Calculated properties

crystal; symmetry; functional; remark; heat of formation [eV/atom]
orthorhombic Sc₃CsO₅; Pmmm; r2SCAN meta-GGA; -; -3.40
monoclinic Ac₂PrNa₃Te₆; C2/m; r2SCAN+rVV10; -; -1.62
monoclinic InPt₂PdBa₈; P2/m; r2SCAN meta-GGA; -; -0.52
rhombohedral MnCuCl₃; R3̄; DFT (PBEsol); -; -0.79
triclinic Hg₄Mg₂Se₅S; P1; DFT (PBEsol); -; -0.54
Zr2Pt6B; Fm-3m; MACE-MPA-0 (machine-learned potential); -; -0.76
monoclinic InSb₂Se₄Br; C2/m; HSE06+D3; -; -0.48
triclinic BaBiO₅As; P1̄; r2SCAN meta-GGA; -; -2.00
monoclinic ScLuNa₂SeS₃; Pm; AM05; -; -1.83
tetragonal ZnHfSc₂N; P4/mmm; DFT-LDA; doubtful: it includes the strain energy of another functional's geometry; -1.09
tetragonal PdRb₂CsCl₅; P4/mbm; r2SCAN+rVV10; -; -1.82
monoclinic ZnNiLa₂O₆; C2/m; RPA@r2SCAN; doubtful: it includes the strain energy of another functional's geometry; -2.47
rhombohedral B₇NP₆; R3; PET-OMat-S+D3(BJ) (machine-learned potential); -; -0.44
ordered Hf₀.₅Zr₀.₅O₂; P1̄; r2SCAN meta-GGA; -; -3.77
orthorhombic Al₅Nb; Amm2; PET-OMAD-S (machine-learned potential); -; -0.13
tetragonal Ga₂CdSiAs₄; I4̄2m; rSCAN; doubtful: it includes the strain energy of another functional's geometry; -0.32
tetragonal BiZn₂La₅; I4/mcm; r2SCAN meta-GGA; -; -0.50
monoclinic W₂LuKO₈; C2/c; B3LYP; -; -2.75
monoclinic Pd₈Fe₂Ti; C2/m; r2SCAN meta-GGA; -; -0.31
monoclinic PdLa₂Ge; P2₁/m; r2SCAN meta-GGA; -; -0.89
orthorhombic ordered Sn₀.₅Si₀.₅O₂; Cmmm; DFT-LDA; -; -2.48
trigonal Be₂CaP₂; P3̄m1; rSCAN; doubtful: it includes the strain energy of another functional's geometry; -0.87
tetragonal VLa₁₆Si₁₁; P4̄; r2SCAN meta-GGA; -; -0.64
tetragonal Au₃Pd₁₂Co; P4/mmm; r2SCAN meta-GGA; -; -0.04